Simulation summary

Q: What does r2SCAN give for RuP [Cmcm]?
A: The unit cell volume is 121.2 Å³, the number of formula units Z is 4 and the volume per atom is 15.15 Å³.